* 3C-SiC [F-43m], +1% biaxial strain in the (111) plane, other dimensions held: CAM-B3LYP lowest optical phonon at the zone centre (negative if imaginary) 797.5 cm⁻¹
* Sn3ZrSe8 [No. 10], at the lattice parameters of VSn3Se8: r2SCAN+D3(BJ) lowest optical phonon at the zone centre (negative if imaginary) 28.05 cm⁻¹
* Mg2GeZnO4 [No. 25]: r2SCAN lowest optical phonon at the zone centre (negative if imaginary) -262.4 cm⁻¹, mean electronic relative permittivity 4.908, long-wavelength refractive index (mean over directions) 2.215
* orthorhombic antimony selenide [No. 62], (010)-plane biaxial strain: -3%: SevenNet-0+D3(BJ) (machine-learned potential) lowest optical phonon at the zone centre (negative if imaginary) 21.02 cm⁻¹
* In3Al2P2Sb3 [R3m], +1.5% biaxial strain in the (0001) plane: r2SCAN lowest optical phonon at the zone centre (negative if imaginary) 31.77 cm⁻¹
* FrAsN2 [No. 227]: PET-MAD-S 1.6 (machine-learned potential) lowest optical phonon at the zone centre (negative if imaginary) -224.9 cm⁻¹
* MgCaSe2 [No. 123]: vdW-DF-cx lowest optical phonon at the zone centre (negative if imaginary) 74.43 cm⁻¹
* CaGeTe2 [No. 166]: PBEsol lowest optical phonon at the zone centre (negative if imaginary) 78.42 cm⁻¹, mean electronic relative permittivity 13.92, long-wavelength refractive index (mean over directions) 3.731
* SnCuS3 [No. 148]: r2SCAN+D3(BJ) lowest optical phonon at the zone centre (negative if imaginary) 66.18 cm⁻¹
* FeLaGe3 [No. 107]: PBEsol lowest optical phonon at the zone centre (negative if imaginary) 106.3 cm⁻¹
* Mo2WNbSi8 [No. 123]: PBEsol lowest optical phonon at the zone centre (negative if imaginary) 102.1 cm⁻¹, resistivity from phonons at 300 K (in the basal plane) 17.09 μΩ cm, resistivity from phonons at 300 K (along c) 43.75 μΩ cm, electron-phonon coupling constant λ 0.190, electrons' mean free path at 300 K 16.64 nm
* tellurium [No. 152], 1.5 GPa: LDA lowest optical phonon at the zone centre (negative if imaginary) 78.11 cm⁻¹
* CaCsClBr2 [No. 63]: PET-MAD-S 1.6 (machine-learned potential) lowest optical phonon at the zone centre (negative if imaginary) 41.08 cm⁻¹
* cubic magnesium peroxide, uniaxial strain ∥ [001]: -1.5%: WC lowest optical phonon at the zone centre (negative if imaginary) 211.1 cm⁻¹
* potassium tetrachloropalladate(II) [No. 123]: PBEsol lowest optical phonon at the zone centre (negative if imaginary) 79.42 cm⁻¹, lattice thermal conductivity along the c axis at 300 K 0.623 W/(m K)
* dihafnium sulfide [No. 194], under biaxial strain of +1.5% in the (0001) plane, other dimensions fixed: r2SCAN lowest optical phonon at the zone centre (negative if imaginary) 76.99 cm⁻¹
* CoPd7 [No. 225]: HSE06 lowest optical phonon at the zone centre (negative if imaginary) 86.29 cm⁻¹
* BiTaCs2O6 [No. 225]: MACE-MPA-0 (machine-learned potential) lowest optical phonon at the zone centre (negative if imaginary) 87.58 cm⁻¹
* Cu2SrO2 [No. 141], uniaxial strain ∥ [001]: -1%: PBEsol lowest optical phonon at the zone centre (negative if imaginary) 53.14 cm⁻¹, mean lattice thermal conductivity at 300 K 1.964 W/(m K), lattice thermal conductivity across the c axis at 300 K 1.833 W/(m K), lattice thermal conductivity along the c axis at 300 K 2.224 W/(m K), mean lattice thermal conductivity at 300 K with a single isotope of each element 1.969 W/(m K)
* Al3InBN5 [No. 160]: PET-OMat-S (machine-learned potential) lowest optical phonon at the zone centre (negative if imaginary) 79.91 cm⁻¹
* V2S5 [P21/m], +1% biaxial strain in the (001) plane, other dimensions held: r2SCAN+D3(BJ) lowest optical phonon at the zone centre (negative if imaginary) 59.07 cm⁻¹
* Zn2Pt2LaBa [No. 164]: r2SCAN lowest optical phonon at the zone centre (negative if imaginary) 54.96 cm⁻¹
* H2HgNCl [No. 51], uniaxial strain ∥ [010]: +1%: HSE06+D3 lowest optical phonon at the zone centre (negative if imaginary) 38.24 cm⁻¹
* Cd2SrTeO6 [No. 148]: r2SCAN+D4 lowest optical phonon at the zone centre (negative if imaginary) 80.68 cm⁻¹, mean electronic relative permittivity 3.908, long-wavelength refractive index (mean over directions) 1.977, birefringence (extraordinary less ordinary index) -0.028
* NiSc2As [No. 38], (001)-plane biaxial strain: -3%: r2SCAN lowest optical phonon at the zone centre (negative if imaginary) 140.7 cm⁻¹
* Mg3HgSe2Te2 [R3m]: HSE06 lowest optical phonon at the zone centre (negative if imaginary) 24.29 cm⁻¹
* Zn2Ag2CaSrSi4 [No. 21]: MACE-MPA-0 (machine-learned potential) lowest optical phonon at the zone centre (negative if imaginary) 61.20 cm⁻¹
* Ba4SeS5 [No. 8]: PBEsol lowest optical phonon at the zone centre (negative if imaginary) 42.08 cm⁻¹, mean electronic relative permittivity 6.780, long-wavelength refractive index (mean over directions) 2.604
* LaLuZrGa2 [I-4m2], at 8 GPa: PET-OMat-S (machine-learned potential) lowest optical phonon at the zone centre (negative if imaginary) 70.67 cm⁻¹
* PtV3N [No. 221]: PBEsol lowest optical phonon at the zone centre (negative if imaginary) 153.0 cm⁻¹, electron-phonon coupling constant λ 0.561, electrons' mean free path at 300 K 2.809 nm
* L12 Pt3Pb [Pm-3m]: EAM (force field) lowest optical phonon at the zone centre (negative if imaginary) 32.73 cm⁻¹
* ZnMgPd4Ca4 [No. 12]: PBEsol lowest optical phonon at the zone centre (negative if imaginary) 73.75 cm⁻¹